Calculated properties

Compound  Symmetry  Method  Least direct gap by evGW0 [eV]
Mg2Sn2As3P  No. 5  evGW0 from r²SCAN  1.75